When Ca₆GeO₈ in #225 is calculated with r²SCAN, the electric field gradient Vzz at Ca is 3.91 ×10²¹ V/m², the Ca-site field-gradient asymmetry parameter is 0.62, the magnitude of the Ca quadrupole coupling constant is 3.86 MHz, the highest nuclear quadrupole resonance frequency of calcium is 0.794 MHz and the electric field gradient Vzz at Ge is 0.00 ×10²¹ V/m².
When PbLiNO in #160 is calculated with GGA-PBEsol, the lowest zone-center optical phonon frequency (negative if imaginary) is 91.91 cm-1, the mean phonon thermal conductivity κph at a temperature of 300 K is 9.874 W/m-K, the lattice thermal conductivity κ⊥ (normal to c) at 300 K is 12.01 W/m-K and the directionally averaged lattice thermal conductivity at 300 K without isotope scattering is 9.908 W/m-K.
We ran r²SCAN on ZnNi₈Si₂ in #71 and found that its second-order elastic constant C44 is 115 GPa, its second-order elastic constant C55 is 103 GPa and its second-order elastic constant C66 is 104 GPa.
We ran r²SCAN on the O 1s core level of LiNbO3-type ZnSnO3 in R3c (reference: IrO2, in space group 136) and found that its binding energy with respect to the top of the valence band is 528.38 eV, its core-level shift is -1.62 eV, its ΔBE (initial-state contribution) is -3.14 eV and its final-state contribution to the core-level shift is 1.51 eV.
When BiSn₂Sr in #63 is calculated with r2SCAN+rVV10, the volumetric mass density is 7.14 g/cm3, the E_compound − E_competing phases is 64 meV/atom, the E_coh is 3.27 eV/atom and the D(EF) is 0.38 per eV per atom.
When IrNi₅ in #38 is calculated with r²SCAN, the heat of formation is 0.05 eV/atom.
When ZnHf₂ in #140 is calculated with r²SCAN, the number of interstitial electrons per formula unit is 0.11.
When TlCd5O(OH)6F5 in Pm is calculated with r2SCAN+rVV10, the compression modulus is 96 GPa.